Formula & Space group & Case & Theory & Result \\
\hline
PtNiGe2Si2 & R-3m & -1.2% uniaxial strain along [0001] & MACE-MPA-0 (machine-learned potential) & softest optical mode frequency at q = 0 (negative if unstable) 35.28 1/cm \\
ordered Hg0.6Zn0.4Te & R3m, no. 160 & - & r2SCAN & softest optical mode frequency at q = 0 (negative if unstable) 17.02 1/cm; 300 K lattice thermal conductivity (LTC) transverse to the c axis 1.221 W/(m K) \\
Ca2RhPt3 & R-3m, no. 166 & +6.75% [1-100]/[0001] shear strain & r2SCAN & softest optical mode frequency at q = 0 (negative if unstable) 76.30 1/cm \\
Pb4CdSTe4 & R-3m, no. 166 & (0001) in-plane biaxial strain of +0.8% & PBEsol & softest optical mode frequency at q = 0 (negative if unstable) 31.85 1/cm \\
Hg3SSe2 & P3m1, no. 156 & pressurized to 2 GPa & r2SCAN & softest optical mode frequency at q = 0 (negative if unstable) 13.06 1/cm \\
HfNi2Si3 & P-4m2, no. 115 & - & HSE06 & softest optical mode frequency at q = 0 (negative if unstable) 114.5 1/cm \\
Cd3SeTe2 & Pmm2, no. 25 & - & r2SCAN & softest optical mode frequency at q = 0 (negative if unstable) 26.34 1/cm; Tr(κ_L)/3 at room temperature 3.907 W/(m K); lattice thermal conductivity (κ_xx + κ_yy + κ_zz)/3 at room temperature with one isotope per element 3.944 W/(m K) \\
TiSiO4 & I4_1/a, no. 88 & - & r2SCAN+D3(BJ) & softest optical mode frequency at q = 0 (negative if unstable) 230.6 1/cm; average electronic part of the relative permittivity 5.596; mean long-wavelength refractive index 2.365; extraordinary minus ordinary refractive index -0.036 \\